DFT results

According to SevenNet-0 (machine-learned potential), Y2FeCoGe4 [P1] (remark: doubtful: the cells may differ in a second way, such as a distortion that only some of them made, so their differences needn't come from the stated change) has a ΔE relative to the Amm2 configuration of 1.729 meV atom⁻¹.